Simulation summary

Calculations on ordered Sr<sub>2</sub>AsCl<sub>0.5</sub>Br<sub>0.5</sub> (space group Cmmm) (P2/m site ordering, fraction of unlike pairs = 62%) with OFR2 (remark: doubtful: it includes the strain energy of another functional's geometry) yield a total energy with respect to the P2/m configuration with 46% unlike-atom pairs of 52.01 meV atom⁻¹.